Calculated properties

With r2SCAN, we obtain for copper tantalum niobium oxide (Cu3TaNbO8) (P1) (remark: not the ground state) a volume of the unit cell (13 atoms) of 149.9 Å³. With r2SCAN, we obtain for scandium lanthanum gallium oxide (Sc4La3GaO12) (P-1) a cell volume V (Z = 1) of 274.8 Å³. With r2SCAN, we obtain for CsKLi2ZrTe4 (P2) a unit cell volume of 335.6 Å³ and a number of formula units Z of 1. With SevenNet-l3i5 (machine-learned potential), we obtain for CoFe intermetallic (P-6m2) a cell volume (Z = 1) of 22.07 Å³. With r2SCAN+rVV10, we obtain for gold bromide (AuBr3) (P21/c) a conventional cell volume of 481.8 Å³ and a number of formula units Z of 4. With r2SCAN, we obtain for palladium indium antimonide (Pd8In2Sb) (C2/m) a cell volume (22 atoms) of 359.9 Å³. Calculations on Ag2GeSiTe4 (Fmm2) with HSE06 yield a conventional cell volume of 989.1 Å³ and a number of formula units Z of 4. Calculations on ordered Cs0.5K1.5SnCl4 (P1) with r2SCAN+rVV10 yield a conventional cell volume of 421.8 Å³ and a number of atoms in the cell of 14. Calculations on indium telluride (InTe5) (P-1) with r2SCAN yield a unit cell volume of 490.1 Å³ and a number of formula units Z of 2. Calculations on N2O5S2F4 (P1) with r2SCAN+rVV10 yield a cell volume V of 183.6 Å³ and a number of atoms in the cell of 13. Calculations on NbAuGa intermetallic (P-6m2) with AM05 yield a unit cell volume of 49.32 Å³ and a number of atoms in the cell of 3. With HSE06, we obtain for titanium molybdenum silicide (Ti2MoSi2) (P4/mbm) a unit-cell volume of 145.7 Å³, a number of atoms in the cell of 10 and a volume per atom of 14.57 Å³. With r2SCAN, we obtain for Mg6RhBi2 intermetallic (P-62m) a unit cell volume (9 atoms) of 204.9 Å³. With PBE, we obtain for tantalum niobium vanadium oxide (TaNbV2O10) (Pm) a unit cell volume of 225.6 Å³, a number of formula units Z of 1 and a volume per atom of 16.11 Å³. Calculations on SnZnCuLiS2Se2 (P1) with ωB97X (remark: doubtful: the cell isn't fully relaxed) yield a cell volume V of 178.8 Å³ and a number of formula units Z of 1. With WC, we obtain for PbSn3S3Se (Pmmm) a volume of the unit cell (8 atoms) of 202.6 Å³. Calculations on In4CaNa15O9F11 (R3m) with r2SCAN yield a unit-cell volume (hexagonal axes, Z = 3) of 1480 Å³ and a volume per atom of 12.33 Å³. With r2SCAN, we obtain for KZn2(HPO4)(PO4) (P-1) a unit cell volume of 399.3 Å³, a number of atoms in the cell of 28 and a volume per atom of 14.26 Å³. With PBEsol, we obtain for V2Co3Ni intermetallic (C2) a unit-cell volume of 130.5 Å³ and a number of atoms in the cell of 12. With HSEsol, we obtain for cesium praseodymium silver sulfide (Cs17Pr18AgS36) (P3m1) a unit-cell volume (72 atoms) of 2215 Å³. With PBEsol, we obtain for Cu6SbSn (P-6m2) a volume of the unit cell (8 atoms) of 112.1 Å³. Calculations on Ba3SrPt2 intermetallic (C2/m) with r2SCAN+rVV10 yield a volume of the unit cell of 1026 Å³ and a number of formula units Z of 4. Calculations on Ta5Pt2 intermetallic (I4/mmm) with r2SCAN yield a volume of the conventional unit cell (14 atoms) of 242.1 Å³. With PET-OMAD-S (machine-learned potential), we obtain for ordered BaI1.25Cl0.75 (Pm) a unit cell volume (12 atoms) of 438.3 Å³ and a volume per atom of 36.52 Å³. Calculations on ordered YSc0.5Al0.5N2 (Pmm2) with PBEsol yield a cell volume V (8 atoms) of 97.24 Å³ and a volume per atom of 12.16 Å³. With r2SCAN, we obtain for cesium manganese niobium selenide (CsMnNbSe4) (I-4) a unit cell volume (Z = 2) of 475.6 Å³. With SevenNet-l3i5 (machine-learned potential), we obtain for Ta2WCrP4 (P3m1) a unit cell volume of 119.2 Å³ and a number of atoms in the cell of 8. Calculations on Sr3BO3P (P63/mmc) with r2SCAN yield a cell volume V (Z = 2) of 305.3 Å³ and a volume per atom of 19.08 Å³. Calculations on Zn15SnS16 (I-43m) with r2SCANh yield a cell volume of 1298 Å³ and a number of atoms in the cell of 64. Calculations on PbCsBrCl2 (P4/mmm) with PET-OMat-S+D3(BJ) (machine-learned potential) yield a unit cell volume of 190.6 Å³, a number of atoms in the cell of 5 and a volume per atom of 38.11 Å³. Calculations on fcc Ti with r2SCAN yield a conventional cell volume (4 atoms) of 69.46 Å³. Calculations on HfNbN (Cmmm) with PET-OMAD-S (machine-learned potential) yield a volume of the conventional unit cell of 170.7 Å³ and a number of formula units Z of 4.